As measured, Cu (Fm-3m) has a standard entropy of 33.3 J/(mol K) (from free-energy function at 298.15 K). Within r2SCAN, hcp Cu is found to have an absolute entropy at 298.15 K of 32.08 J/(mol K).
Experimentally, VC (Fm-3m) has a Sommerfeld coefficient of 3.14 mJ/(mol K²) (nearly stoichiometric, composition closest to 1:1). Within PBEsol+DMFT, VC in P63/mmc (relaxed from the NiAs structure type) is found to have an electronic heat capacity coefficient of 4.640 mJ/(mol K²).
Within r2SCAN, CoNiPt in P21/m is found to have an energy above the convex hull of 92 meV per atom, a cohesive energy of 5.05 eV/atom, a total DOS at the Fermi energy of 0.95 per eV per atom, an unrenormalised electronic heat capacity coefficient of 6.75 mJ/(mol K²), a density of 13.86 g/cc and a formation energy with SOC of -0.026 eV/atom.
Hf0.82Lu0.18O0.764N0.764 glass was studied in r2SCAN+rVV10 (remark: a learned potential made the glass), where its phonon contribution to the entropy at 300 K equals 2.60 k_B per atom and its zero-point energy per atom equals 65.7 meV per atom.
RuCuO3 in R-3 was studied in PBEsol+DMFT, where its electronic heat capacity coefficient equals 22.840 mJ/(mol K²).
ordered Al0.5Ga0.5Co in Fm-3m was studied in PBEsol+DMFT, where its electronic heat capacity coefficient equals 2.704 mJ/(mol K²).
Within r2SCAN, Ba6Au3Br2 in C2/m is found to have an energy above the convex hull of 15 meV per atom, a cohesive energy of 3.42 eV/atom, a total DOS at the Fermi energy of 0.56 per eV per atom, an unrenormalised electronic heat capacity coefficient of 14.5 mJ/(mol K²), a density of 5.63 g/cc and a formation energy with SOC of -1.136 eV/atom.
ZnPtO3 in R-3 was studied in r2SCAN, where its lattice vibrational entropy at 50 K equals 7.0 J/(mol K), its lattice vibrational entropy at 100 K equals 25.0 J/(mol K), its lattice vibrational entropy at 200 K equals 63.5 J/(mol K), its lattice vibrational entropy at 298 K equals 96.5 J/(mol K), its lattice vibrational entropy at 600 K equals 171.0 J/(mol K) and its lattice vibrational entropy at 1000 K equals 231.5 J/(mol K).